First-principles data

Q: What does DFT-r2SCAN give for Hf2RhSi2 (P4/mbm)?
A: The colour CIELAB (L*) is 75, the colour CIELAB (a*) is 3, the colour CIELAB (b*) is -1 and the colour CIELAB (C*) is 3.

Task: estimate the DFT-r2SCAN result for tetragonal Ca2 Ga1 Pd4 Sb3 (P-4m2).
Answer: colour CIELAB (L*) 80, colour CIELAB (a*) -3, colour CIELAB (b*) 29 and colour CIELAB (C*) 29

Q: What does DFT-r2SCAN give for tetragonal Pd2 Ti3 Zn1 (P4mm)?
A: The colour CIELAB (L*) is 80, the colour CIELAB (a*) is -1, the colour CIELAB (b*) is 4 and the colour CIELAB (C*) is 4.

Task: estimate the DFT-r2SCAN result for cubic O1 Ti4 Zn2 (Fd-3m).
Answer: colour CIELAB (L*) 78, colour CIELAB (a*) -1, colour CIELAB (b*) -1 and colour CIELAB (C*) 2

Q: What does DFT-r2SCAN give for Hf2GaAl3 (R-3m)?
A: The colour CIELAB (L*) is 80, the colour CIELAB (a*) is 2, the colour CIELAB (b*) is 0.00 and the colour CIELAB (C*) is 2.

Q: What does DFT-r2SCAN give for trigonal Mn1 Zr2 (P-3m1)?
A: The colour CIELAB (L*) is 80, the colour CIELAB (a*) is -1, the colour CIELAB (b*) is 4 and the colour CIELAB (C*) is 4.

Q: What does DFT-r2SCAN give for orthorhombic Cu2 Pt1 Sr2 (Immm)?
A: The colour CIELAB (L*) is 72, the colour CIELAB (a*) is 3, the colour CIELAB (b*) is 0.00 and the colour CIELAB (C*) is 3.

Task: estimate the DFT-r2SCAN result for tetragonal Au4 In1 Sr2 Zn3 (P-4m2).
Answer: colour CIELAB (L*) 88, colour CIELAB (a*) 0.00, colour CIELAB (b*) 0.00 and colour CIELAB (C*) 1

Q: What does DFT-r2SCAN give for orthorhombic Rh1 Ti3 (Immm)?
A: The colour CIELAB (L*) is 81, the colour CIELAB (a*) is 1, the colour CIELAB (b*) is 7 and the colour CIELAB (C*) is 8.

Task: estimate the DFT-r2SCAN result for Sc6RhSn2 (P-62m).
Answer: colour CIELAB (L*) 72, colour CIELAB (a*) -3, colour CIELAB (b*) 3 and colour CIELAB (C*) 4

Q: What does DFT-r2SCAN give for monoclinic B1 Ru1 W1 (C2/m)?
A: The colour CIELAB (L*) is 80, the colour CIELAB (a*) is -2, the colour CIELAB (b*) is 0.00 and the colour CIELAB (C*) is 2.

Q: What does DFT-r2SCAN give for monoclinic Ca1 Cu3 Si2 (C2/m)?
A: The colour CIELAB (L*) is 76, the colour CIELAB (a*) is 7, the colour CIELAB (b*) is 11 and the colour CIELAB (C*) is 13.

Task: estimate the DFT-r2SCAN result for orthorhombic Hf6 In5 Zn1 (Cmmm).
Answer: colour CIELAB (L*) 74, colour CIELAB (a*) 1, colour CIELAB (b*) 2 and colour CIELAB (C*) 2

Q: What does DFT-r2SCAN give for tetragonal Mg2 Pd1 Pt9 (P4/mmm)?
A: The colour CIELAB (L*) is 87, the colour CIELAB (a*) is -2, the colour CIELAB (b*) is 6 and the colour CIELAB (C*) is 6.

Q: What does DFT-r2SCAN give for cubic Co1 Fe1 V1 Zn1 (F-43m)?
A: The colour CIELAB (L*) is 81, the colour CIELAB (a*) is -2, the colour CIELAB (b*) is -5 and the colour CIELAB (C*) is 5.

Task: estimate the DFT-r2SCAN result for Fe3Ga2 (R-3m).
Answer: colour CIELAB (L*) 81, colour CIELAB (a*) -2, colour CIELAB (b*) 4 and colour CIELAB (C*) 5

Task: estimate the DFT-r2SCAN result for Ni7Si2Sb (I4/mmm).
Answer: colour CIELAB (L*) 80, colour CIELAB (a*) -1, colour CIELAB (b*) 9 and colour CIELAB (C*) 9

Task: estimate the r²SCAN+rVV10 result for BaAu2BiAs (P21/m).
Answer: colour CIELAB (L*) 74, colour CIELAB (a*) 2, colour CIELAB (b*) -1 and colour CIELAB (C*) 2

Task: estimate the DFT-r2SCAN result for cubic Ba2 Hf1 S6 V1 (Fm-3m).
Answer: colour CIELAB (L*) 61, colour CIELAB (a*) -2, colour CIELAB (b*) -4 and colour CIELAB (C*) 4

Q: What does DFT-r2SCAN give for tetragonal Ag2 In1 Mg1 (P4/mmm)?
A: The colour CIELAB (L*) is 88, the colour CIELAB (a*) is 1, the colour CIELAB (b*) is -4 and the colour CIELAB (C*) is 4.

Task: estimate the r²SCAN+rVV10 result for hexagonal Au1 Bi1 Ca1 (P6_3mc).
Answer: colour CIELAB (L*) 77, colour CIELAB (a*) 1, colour CIELAB (b*) -5 and colour CIELAB (C*) 5

Q: What does DFT-r2SCAN give for La2Rh12Si7 (P-6)?
A: The colour CIELAB (L*) is 79, the colour CIELAB (a*) is 0.00, the colour CIELAB (b*) is 4 and the colour CIELAB (C*) is 4.

Q: What does r²SCAN+rVV10 give for orthorhombic In1 La2 Se1 (Cmcm)?
A: The colour CIELAB (L*) is 69, the colour CIELAB (a*) is 1, the colour CIELAB (b*) is 9 and the colour CIELAB (C*) is 9.

Task: estimate the DFT-r2SCAN result for tetragonal Mg9 Sr1 Zn2 (I4_1/amd).
Answer: colour CIELAB (L*) 91, colour CIELAB (a*) 0.00, colour CIELAB (b*) -2 and colour CIELAB (C*) 2

Q: What does DFT-r2SCAN give for orthorhombic Ca5 Sn1 (Cmmm)?
A: The colour CIELAB (L*) is 76, the colour CIELAB (a*) is -3, the colour CIELAB (b*) is 6 and the colour CIELAB (C*) is 6.

Q: What does DFT-r2SCAN give for BaIr4Si4 (I4/m)?
A: The colour CIELAB (L*) is 76, the colour CIELAB (a*) is -1, the colour CIELAB (b*) is 6 and the colour CIELAB (C*) is 6.

Task: estimate the DFT-r2SCAN result for cubic Nb1 Rh1 Zn2 (F-43m).
Answer: colour CIELAB (L*) 84, colour CIELAB (a*) 2, colour CIELAB (b*) 6 and colour CIELAB (C*) 7

Task: estimate the DFT-r2SCAN result for ZrAu5 (P-62m).
Answer: colour CIELAB (L*) 74, colour CIELAB (a*) 0.00, colour CIELAB (b*) 3 and colour CIELAB (C*) 3

Q: What does DFT-r2SCAN give for Th6C3N2H (C2/m)?
A: The colour CIELAB (L*) is 64, the colour CIELAB (a*) is -1, the colour CIELAB (b*) is 1 and the colour CIELAB (C*) is 2.

Task: estimate the DFT-r2SCAN result for monoclinic Au2 Ni3 Zn4 (C2/m).
Answer: colour CIELAB (L*) 78, colour CIELAB (a*) 3, colour CIELAB (b*) 6 and colour CIELAB (C*) 7

Q: What does DFT-r2SCAN give for cubic Be13 Y1 (Fm-3c)?
A: The colour CIELAB (L*) is 75, the colour CIELAB (a*) is 0.00, the colour CIELAB (b*) is 4 and the colour CIELAB (C*) is 4.

Task: estimate the DFT-r2SCAN result for orthorhombic Cu2 Ni1 Y1 (Cmcm).
Answer: colour CIELAB (L*) 82, colour CIELAB (a*) -3, colour CIELAB (b*) 4 and colour CIELAB (C*) 5